Na2MgZrSeS3 in C2/m, C2/m ordered phase, 44% dissimilar pairs; HSE12s (remark: doubtful: it includes the strain energy of another functional's geometry); energy relative to the Pm ordering: -0.130 meV atom⁻¹